First-principles data

We ran SevenNet-l3i5 (machine-learned potential) on Ba₃In₄O₉ [R32] and found that its C44 is 24.93 GPa, its Poisson's ratio (Hill) is 0.325, its longitudinal wave speed cL in a polycrystal is 4.930 km/s, its shear sound speed (polycrystalline) is 2.513 km/s and its θD from the mean sound velocity is 331.9 K.